[r2SCAN meta-GGA] ordered W₀.₅Mo₀.₅CoP₂ (space group No. 187): cell volume = 104.5 Å³, number of atoms in the cell = 8
[r2SCAN meta-GGA] Ba2In7Sn (space group P-4m2): unit cell volume = 306.5 Å³, number of formula units Z = 1
[DFT (PBEsol)] BaPb₂V₆O₁₈ (space group No. 5): unit-cell volume = 806.1 Å³, number of atoms in the cell = 54
[r2SCAN meta-GGA] AuAl8 (space group I4/mmm): unit cell volume (Z = 2) = 286.5 Å³, volume per atom = 15.92 Å³
[PET-MAD-S 1.6 (machine-learned potential)] cubic perovskite caesium cadmium fluoride: unit-cell volume (5 atoms) = 89.47 Å³, volume per atom = 17.89 Å³
[r2SCAN meta-GGA] Be₂PbS₃ (space group No. 164): conventional cell volume = 98.60 Å³, number of formula units Z = 1
[DFT (PBEsol)] ReSSe (space group No. 216): volume of the conventional unit cell (48 atoms) = 888.1 Å³
[r²SCAN+rVV10] HfSn₄S₈Se₂ (space group No. 156): conventional cell volume = 352.4 Å³, number of atoms in the cell = 15
[MACE-MPA-0 (machine-learned potential)] NbNi₃ (space group No. 69): cell volume (Z = 4) = 201.0 Å³
[HSE06+D3(BJ)] YBiO₂I₂ (space group No. 99): cell volume V (6 atoms) = 136.7 Å³
[r2SCAN meta-GGA] BaCr₂S₄ (space group No. 59): unit cell volume = 637.8 Å³, number of formula units Z = 4
[r²SCAN+rVV10] chalcopyrite magnesium silicon diphosphide (space group No. 122): unit cell volume = 331.7 Å³, number of formula units Z = 4, volume per atom = 20.73 Å³
[DFT (PBEsol)] Pd₂Pt₂GeSi₃ (space group No. 6): volume of the conventional unit cell = 120.1 Å³, number of formula units Z = 1, volume per atom = 15.02 Å³
[HSE06 hybrid DFT] BaB2O3F2 (space group P321): cell volume V (Z = 1) = 87.36 Å³, volume per atom = 10.92 Å³
[r²SCAN+rVV10] Hf₂SnV₂Se₁₀ (space group No. 164): cell volume = 353.6 Å³, number of formula units Z = 1
[SG4] Ta₅W₃ (space group No. 155): unit cell volume (hexagonal axes, Z = 3) = 415.3 Å³, volume per atom = 17.31 Å³
[DFT (PBE)] TaTiC2 (space group R-3m): volume of the conventional unit cell (hexagonal axes, 12 atoms) = 128.8 Å³, volume per atom = 10.73 Å³
[DFT (PBE)] Ba13Pd2Bi2 (space group Immm): unit-cell volume = 1647 Å³, number of atoms in the cell = 34
[MACE-MPA-0 (machine-learned potential)] Pb3Hg2S3Te2 (space group R3m): unit-cell volume (hexagonal axes) = 847.9 Å³, number of formula units Z = 3
[r2SCAN meta-GGA] ternary skutterudite Rh2Ge3Se3 (space group R-3): conventional cell volume (hexagonal axes, 96 atoms) = 1901 Å³
[DFT-LDA] GeS (space group R3m): cell volume (hexagonal axes, Z = 3) = 112.0 Å³
[HSE06 hybrid DFT] Ti₂Pt₂NiCuAl₂ (space group No. 115): unit cell volume = 112.5 Å³, number of atoms in the cell = 8
[rVV10] MoSTe (space group No. 187): unit cell volume = 133.1 Å³, number of formula units Z = 2
[r2SCAN meta-GGA] SrRhSi₂ (space group No. 63): unit cell volume (16 atoms) = 312.8 Å³